r²SCAN gives PtCo5MoTa (space group P1, #1) (remark: another spin order may be lower) a net moment m per formula unit of 3.92 Bohr magnetons.

r²SCAN gives BeSr2Si2O7 (space group P-42_1m, #113) a magnetic moment of 0.00 μB/formula unit.

r²SCAN predicts that Ti4Ge2N7 (space group R-3m) has a total magnetic moment per formula unit of 0.00 μB.

r2SCAN+rVV10 predicts that CePdBi (space group P63/mmc) has a magnetic moment of 1.0 μB/formula unit.

r2SCAN+U predicts that NiCuLi2O4 (space group C2/c, #15) has a net magnetic moment of 0.00 μB per formula unit.

r²SCAN gives Ca2MnSi2O7 (space group P-421m) a total magnetic moment per formula unit of 0.00 μB.

r2SCAN+rVV10 gives Y4TeS2 (space group R-3m, #166) a magnetic moment per formula unit of 0.22 μB.

r²SCAN gives Al2Ga2GeO8 (space group C2/m, #12) a net magnetic moment of 0.00 μB/formula unit.

BLYP gives alpha-IrV a magnetic moment of 0.00 μB per formula unit.

r2SCAN+rVV10 predicts that ZnLa7P2 (space group Pmc2_1, #26) has a total spin moment of 0.00 μB per formula unit.

r²SCAN predicts that FePtF6 (space group P-1) has a net moment m per formula unit of 4.0 Bohr magnetons.

GGA-PBE gives Pd6PtCo7 (space group P4/mmm, #123) (remark: another spin order may be lower) a magnetic moment of 15.63 μB/formula unit.

r²SCAN predicts that BeFe3Mn2 (space group P6_3/mmc, #194) (remark: the magnetic order is undecided) has a total spin moment of 0.00 μB per formula unit.

HSE predicts that TaON (tantalum oxynitride) (space group Pca2_1, #29) has a net magnetic moment of 0.00 μB per formula unit.

r2SCAN+rVV10 predicts that SnTe (space group Pnma) has a net moment per formula unit of 0.00 μB.

HSE gives Sc2La2BaO7 (space group P4_2/mnm, #136) a net moment per formula unit of 0.00 μB.

HSE gives FeCo4 (space group I4/m) a total spin moment of 11.01 μB/formula unit.

r²SCAN gives Ni3MnY2As4 (space group P-4m2, #115) a net magnetic moment of 0.00 μB/formula unit.

r²SCAN gives MoWO6 (space group P2_1/c, #14) a total magnetic moment per formula unit of 0.00 μB.

r²SCAN gives Cr3C2 (chrome carbide) (space group Pnma, #62) a total magnetic moment of 0.00 μB/formula unit.

RPBE predicts that Nb3VSe8 (space group P3m1) (remark: another spin order may be lower) has a magnetic moment per formula unit of 1.20 μB.

GGA-PBEsol gives AgPtY2 (space group Fm-3m, #225) a net magnetic moment of 0.00 μB/formula unit.

LAK gives Zn2Mn2HgSTe4 (space group P1, #1) (remark: another spin order may be lower) a total magnetic moment of 10.0 μB/formula unit.

HSEsol gives In17NbSb6S36 (space group Pm) a total spin moment of 0.00 μB/formula unit.